compound	space group	theory	Ag 4d projected DOS at the Fermi level (states/eV per Ag atom)	Zn 3d projected DOS at the Fermi level (states/eV per Zn atom)
Mg2Ag5Zn5	C2/m	DFT (r2SCAN)	0.029	0.004